Calculated properties

Crystal & Symmetry & Theory & Result \\
\hline
TaW3S8 & P-6m2 & r2SCAN+rVV10 & volume of the unit cell 221.7 Å³; number of atoms in the cell 12; volume per atom 18.47 Å³ \\
SrRh$_{3}$Sb$_{2}$ & C2/m & r2SCAN meta-GGA & unit cell volume (36 atoms) 726.8 Å³; volume per atom 20.19 Å³ \\
HfTaN$_{2}$ & P-3m1 & r2SCAN meta-GGA & unit cell volume 45.39 Å³; number of atoms in the cell 4; volume per atom 11.35 Å³ \\
MnRu$_{3}$Si$_{3}$ & Pnma & DFT (PBE) & conventional cell volume (Z = 4) 354.2 Å³ \\
TiSi2O6 & C222 & DFT (PBEsol) & conventional cell volume (Z = 2) 283.4 Å³; volume per atom 15.74 Å³ \\
Zn2Be2Se3S & C2 & r2SCAN meta-GGA & cell volume 303.8 Å³; number of formula units Z 2 \\
SrPd$_{9}$Al$_{2}$ & I4$_{1}$/amd & r2SCAN meta-GGA & cell volume V 795.8 Å³; number of atoms in the cell 48; volume per atom 16.58 Å³ \\
BaCe$_{4}$O$_{6}$ & Cmcm & DFT (PBEsol) & conventional cell volume (Z = 4) 696.5 Å³; volume per atom 15.83 Å³ \\
NbRhZn & I4mm & DFT (PBEsol) & conventional cell volume 88.68 Å³; number of atoms in the cell 6; volume per atom 14.78 Å³ \\
CsHgInBr$_{6}$ & P312 & r2SCAN meta-GGA & unit cell volume (Z = 1) 361.8 Å³ \\
Ta2NbWCo12 & I4/mmm & DFT (PBEsol) & cell volume 365.8 Å³; number of formula units Z 2; volume per atom 11.43 Å³ \\
chromium & Im-3m & OFR2 & cell volume 23.46 Å³; number of atoms in the cell 2 \\
ZrAuAg2 & I4/mmm & rSCAN & unit cell volume (Z = 2) 145.7 Å³ \\
infinite-layer SrCuO$_{2}$ & - & SOGGA & unit cell volume 51.66 Å³; number of formula units Z 1; volume per atom 12.91 Å³ \\
Cu$_{2}$CdGeS$_{2}$Te$_{2}$ & P1 & r2SCAN meta-GGA & volume of the unit cell 384.6 Å³; number of formula units Z 2 \\
EuLuAl$_{2}$O$_{6}$ & Pmc2$_{1}$ & r2SCAN meta-GGA & cell volume V (Z = 2) 203.6 Å³ \\
Na2SnPbI6 & P4/m & DFT (PBEsol) & unit-cell volume (Z = 1) 430.6 Å³; volume per atom 43.06 Å³ \\
2H-YCuO2 & P63/mmc & r2SCAN meta-GGA & volume of the conventional unit cell 122.7 Å³; number of formula units Z 2 \\
GeRu$_{2}$O$_{6}$ & P-31m & DFT (PBEsol) & unit cell volume (9 atoms) 87.81 Å³ \\
AuTl2Sn3 & Cm & r2SCAN meta-GGA & unit cell volume (12 atoms) 336.2 Å³ \\
WNiPt & Imm2 & r2SCAN meta-GGA & cell volume V (Z = 2) 82.44 Å³ \\
Ag9InBi2 & P-6m2 & optB88-vdW & conventional cell volume 252.7 Å³; number of atoms in the cell 12 \\
La$_{2}$Si$_{2}$P$_{5}$H & P2$_{1}$ & r2SCAN meta-GGA & unit-cell volume (Z = 4) 824.0 Å³; volume per atom 20.60 Å³ \\
Ti$_{4}$C & I4$_{1}$/amd & HSE06 hybrid DFT & cell volume V (20 atoms) 284.1 Å³ \\